Computed values

Cs2MoCdF6 [Fm-3m]
functional: PBE
remark: another spin order may be lower
total spin moment per formula unit: 2.0 μB

Ta₃ZrLaO₁₁ [C2]
functional: r2SCAN
total spin moment: 0.00 μB per formula unit

MoThCs₂O₆ [Fm-3m]
functional: r2SCAN
magnetic moment: 0.00 μB/formula unit

ZnHgF₄ [I4₁/a]
functional: r2SCAN+rVV10
net magnetic moment per formula unit: 0.00 μB

PdMg₂Te₂ [I-42d]
functional: r2SCAN+rVV10
magnetic moment: 0.00 μB per formula unit

Zn₁₁Pr [I4₁/amd]
functional: r2SCAN
remark: 4f moments left out
total magnetic moment per formula unit: 0.00 μB

PdNi₂Sc₆ [Immm]
functional: r2SCAN
total spin moment: 0.00 μB/formula unit

Hf₃As₂ [Pnma]
functional: r2SCAN
total spin moment per formula unit: 0.00 μB

Al₄Ga₆O₁₅ [C2/m]
functional: r2SCAN
net moment per formula unit: 0.00 μB

TlAlSe2 [I4/mcm]
functional: HSEsol
net moment per formula unit: 0.00 μB

ZnMg₃O₄ [I4/mmm]
functional: r2SCAN
total magnetic moment per formula unit: 0.00 μB

HfH2S [R3m]
functional: r2SCAN+rVV10
net magnetic moment: 0.00 μB/formula unit

BaSm2PdO5 [P4/mbm]
functional: r2SCAN
remark: 4f moments left out
magnetic moment per formula unit: 0.00 μB

MnCuPt8 [P4/m]
functional: LAK
remark: not the ground state
total magnetic moment: 7.48 μB per formula unit

HgGeTeO₆ [P312]
functional: r2SCAN
net moment: 0.00 μB/formula unit

Cr₃NaO₈ [C2/m]
functional: HSE06
net magnetic moment: 0.00 μB per formula unit